Calculated properties

Compound; Symmetry; Method; Interband contribution to ε_2 at 0.5 eV; Interband contribution to ε_2 at 0.75 eV; Interband contribution to ε_2 at 1 eV; Interband contribution to ε_2 at 1.25 eV; Interband contribution to ε_2 at 1.5 eV; Interband contribution to ε_2 at 2 eV
Sc2NiAs; Amm2; DFT (r2SCAN); 26; 19; 24; 17; 20; 19